Formula	Space group	Theory	Result
MgZn3STeSe2	No. 25	PBEsol	unit cell volume 189.5 Å³; number of formula units Z 1
CaRu2Ge2B	No. 123	r²SCAN	unit cell volume (6 atoms) 94.74 Å³
In5P4As	No. 44	GFN1-xTB (tight binding)	unit cell volume 537.3 Å³; number of atoms in the cell 20
LaTeCl	No. 62	PBEsol	unit cell volume (12 atoms) 327.3 Å³
Fe5Co3	No. 12	r²SCAN	unit cell volume (16 atoms) 183.4 Å³; volume per atom 11.46 Å³
rock salt YSe	-	vdW-DF2	unit cell volume 209.2 Å³; number of formula units Z 4; volume per atom 26.15 Å³
Y3CoZn2	No. 123	LDA	unit cell volume 117.8 Å³; number of atoms in the cell 6; volume per atom 19.63 Å³
CoNi4Cu5	No. 12	MACE-MPA-0 (machine-learned potential)	unit cell volume 228.6 Å³; number of atoms in the cell 20
Sc2BC2	No. 139	PBEsol	unit cell volume 115.3 Å³; number of atoms in the cell 10
Ta2V4In3C3	No. 15	r²SCAN	unit cell volume (48 atoms) 677.8 Å³
BaAu2In2	No. 139	r²SCAN	unit cell volume (10 atoms) 262.2 Å³
NbRuIr2	P4/mmm	TM	unit cell volume (4 atoms) 58.38 Å³
Ta3Ga2N	No. 213	r²SCAN	unit cell volume 340.1 Å³; number of atoms in the cell 24
Ti3Ir2NiZnAl2	No. 38	MACE-MPA-0 (machine-learned potential)	unit cell volume 265.9 Å³; number of formula units Z 2
hcp Cu	-	PBE	unit cell volume (2 atoms) 24.01 Å³; volume per atom 12.00 Å³
ZrTiC2	No. 123	PBEsol	unit cell volume 45.73 Å³; number of formula units Z 1; volume per atom 11.43 Å³